Q: What does DFT (r2SCAN) give for triclinic BiFeOTe₂ (#1)?
A: The computed band gap with spin-orbit coupling is 0.00 eV.

Q: What does r2SCAN+rVV10 give for Ce4GePo3 (I4/mmm)?
A: The computed band gap with spin-orbit coupling is 0.00 eV.

Q: What does r2SCAN+rVV10 give for rhombohedral Y₂BiTe (#166)?
A: The computed band gap with spin-orbit coupling is 0.00 eV.

Q: What does r2SCAN+rVV10 give for rhombohedral BiInTe₂ (#166)?
A: The computed band gap with spin-orbit coupling is 0.13 eV.

Q: What does hybrid DFT (HSE06) give for RbMo3Te3 (P63/m)?
A: The computed band gap with spin-orbit coupling is 0.00 eV.

Task: estimate the hybrid DFT (HSE06) result for a substitutionally disordered alloy of SnₓZr₁₋ₓSe₂ (x = 0.879) (#164).
Answer: computed band gap with spin-orbit coupling 1.06 eV

Task: estimate the HSE06+D3 result for trigonal Ga₃₆Se₃₅S (#156).
Answer: computed band gap with spin-orbit coupling 1.75 eV, density 5.19 g/cm³ and energy above competing phases 0 meV/atom

Q: What does hybrid DFT (HSE06) give for monoclinic GeIrS₃ (#11)?
A: The computed band gap with spin-orbit coupling is 0.00 eV.

Task: estimate the hybrid DFT (HSE06) result for a substitutionally disordered alloy of HgSe₁₋ₓTeₓ (x = 0.5) (#154).
Answer: computed band gap with spin-orbit coupling 1.11 eV, computed least direct gap 1.29 eV and computed gap bowing 0.23 eV

Q: What does hybrid DFT (HSE06) give for BaSbCl (P21/m)?
A: The computed band gap with spin-orbit coupling is 0.16 eV.

Task: estimate the hybrid DFT (HSE06) result for a substitutionally disordered alloy of BaₓCa₁₋ₓWO₄ (x = 0.25) (#88).
Answer: computed band gap with spin-orbit coupling 5.80 eV and computed gap bowing 0.17 eV

Q: What does DFT (r2SCAN) give for orthorhombic YHfRh (#62)?
A: The computed band gap with spin-orbit coupling is 0.00 eV.